formula  space group  method  result
CsCu2Br3  Cmcm, orthorhombic  GGA-PBEsol  cell volume V 687.4 Å³; number of atoms in the cell 24
BaAg2Al2  I4/mmm, tetragonal  MACE-MPA-0 (machine-learned potential)  cell volume V 242.0 Å³; number of atoms in the cell 10
YRu3Si2  P6/mmm, hexagonal  GGA-PBEsol  cell volume V 94.28 Å³; number of formula units Z 1; volume per atom 15.71 Å³
PbFe2F6  Fddd  r2SCAN+U  cell volume V (Z = 8) 1091 Å³
tavorite lithium vanadium fluorophosphate  -  r2SCAN+U  cell volume V (Z = 2) 174.6 Å³
TaNbO5  Pmn2_1, orthorhombic  CHGNet 0.3.0 (machine-learned potential)  cell volume V (Z = 2) 201.1 Å³
MnOs2B2  P-3m1  r²SCAN  cell volume V (5 atoms) 56.10 Å³; volume per atom 11.22 Å³
Cu4ScIn3Si4S16  P-4  r²SCAN  cell volume V (Z = 1) 612.1 Å³; volume per atom 21.86 Å³